First-principles data

PET-OMat-S (machine-learned potential) gives CrNi5 [Cmmm] a unit-cell volume of 130.3 Å³ and a number of atoms in the cell of 12.

r2SCAN predicts that tetragonal Au-Zn compound Au$_{2}$Zn [I4/mmm] has a unit-cell volume (Z = 2) of 97.50 Å³ and a volume per atom of 16.25 Å³.

r2SCAN+rVV10 predicts that tetragonal CsLi$_{2}$BAs$_{2}$ [I4/mmm] has a unit-cell volume of 287.2 Å³, a number of atoms in the cell of 12 and a volume per atom of 23.93 Å³.

PBEsol predicts that Zr2Ta3N5 [I4/mmm] has a unit-cell volume of 219.7 Å³ and a number of formula units Z of 2.

LDA gives bütschliite K$_{2}$Ca(CO$_{3}$)$_{2}$ a unit-cell volume (hexagonal axes) of 421.4 Å³ and a number of formula units Z of 3.

r2SCAN predicts that rhombohedral Sc-Hf-Fe compound Sc$_{2}$HfFe$_{9}$ [R$\bar{3}$m] has a unit-cell volume (hexagonal axes) of 507.2 Å³, a number of atoms in the cell of 36 and a volume per atom of 14.09 Å³.

OFR2 predicts that B19 TiPd [Pmma] has a unit-cell volume (Z = 2) of 60.76 Å³.

r2SCAN+rVV10 predicts that monoclinic cesium potassium scandium telluride (CsK$_{2}$Sc$_{9}$Te$_{12}$) [C2/m] has a unit-cell volume (48 atoms) of 1394 Å³.

r2SCAN+rVV10 predicts that monoclinic LiAsO$_{2}$ [P2$_{1}$/c] has a unit-cell volume (32 atoms) of 420.5 Å³.

optB86b-vdW gives monoclinic zirconium telluride (ZrTe$_{3}$) [P2$_{1}$/m] a unit-cell volume (Z = 2) of 232.4 Å³.

HSE06 predicts that Zn3O2S [Cmc21] has a unit-cell volume (24 atoms) of 339.6 Å³.

r2SCAN predicts that K2TcF6 [P-3m1] has a unit-cell volume of 133.1 Å³ and a number of formula units Z of 1.

r2SCAN predicts that orthorhombic La-Y-Pd compound LaY$_{6}$Pd$_{3}$ [Cmc2$_{1}$] has a unit-cell volume of 1108 Å³ and a number of formula units Z of 4.

SevenNet-0 (machine-learned potential) gives rhombohedral Co-Ni-Cu compound Co$_{2}$NiCu$_{2}$ [R$\bar{3}$m] a unit-cell volume (hexagonal axes) of 169.1 Å³ and a number of atoms in the cell of 15.

r2SCAN predicts that orthorhombic Co$_{2}$BC [Amm2] has a unit-cell volume (Z = 2) of 62.24 Å³.

r2SCAN gives monoclinic calcium plutonium oxide (Ca$_{2}$PuO$_{5}$) [C2/c] a unit-cell volume of 479.0 Å³ and a number of formula units Z of 4.

r2SCANh predicts that Cu8Hg3WSi4Te8Se8 [P1] has a unit-cell volume of 796.8 Å³, a number of formula units Z of 1 and a volume per atom of 24.90 Å³.

PET-OMAD-S (machine-learned potential) gives TaSb2 [P4/nmm] a unit-cell volume of 133.0 Å³ and a number of formula units Z of 2.

LDA gives monoclinic Cs$_{2}$SnPbCl$_{3}$Br$_{3}$ [Pm] a unit-cell volume of 338.4 Å³ and a number of atoms in the cell of 10.

PET-OMat-S (machine-learned potential) gives trigonal Ru-Ir-Ni compound RuIr$_{4}$Ni$_{5}$ [P3m1] a unit-cell volume (10 atoms) of 129.1 Å³ and a volume per atom of 12.91 Å³.

r2SCAN gives monoclinic sodium copper sulfide (Na$_{4}$Cu$_{2}$S$_{3}$) [C2/m] a unit-cell volume (Z = 2) of 412.4 Å³ and a volume per atom of 22.91 Å³.

AM05 predicts that orthorhombic nickel platinum silicide (Ni$_{5}$PtSi$_{3}$) [Amm2] (remark: doubtful: it relaxed to a cell whose proportions differ from the given one's by over 8%) has a unit-cell volume (18 atoms) of 203.0 Å³.

PBEsol gives monoclinic Mg-Pd-Zn compound Mg$_{3}$PdZn [C2/m] a unit-cell volume (Z = 4) of 346.6 Å³ and a volume per atom of 17.33 Å³.

PBE predicts that Ba2YTaO6 [Fm-3m] has a unit-cell volume (Z = 4) of 616.6 Å³.

HSEsol gives triclinic Hg$_{7}$InS$_{6}$Cl$_{5}$ [P$\bar{1}$] a unit-cell volume (Z = 2) of 961.8 Å³.

MACE-MPA-0 (machine-learned potential) predicts that hexagonal titanium indium germanide (Ti$_{6}$InGe) [P$\bar{6}$m2] has a unit-cell volume of 136.5 Å³ and a number of formula units Z of 1.

r2SCANh predicts that monoclinic Ca$_{2}$GeSiN$_{4}$ [Cm] has a unit-cell volume of 199.7 Å³ and a number of formula units Z of 2.

r2SCAN predicts that L10 CoNi [P4/mmm] has a unit-cell volume (2 atoms) of 21.26 Å³ and a volume per atom of 10.63 Å³.

r2SCAN gives rhombohedral Zr-Zn compound Zr$_{2}$Zn$_{7}$ [R$\bar{3}$m] a unit-cell volume (hexagonal axes) of 849.4 Å³ and a number of formula units Z of 6.

r2SCANh predicts that monoclinic Ga2S3 [Cc] has a unit-cell volume (20 atoms) of 438.2 Å³.

PET-OMat-S (machine-learned potential) predicts that cubic nickel tin germanide (NiSnGe) [F$\bar{4}$3m] has a unit-cell volume of 218.9 Å³ and a number of formula units Z of 4.

r2SCAN+rVV10 gives trigonal CsY$_{2}$AsTe$_{2}$ [P$\bar{3}$m1] a unit-cell volume (6 atoms) of 199.1 Å³.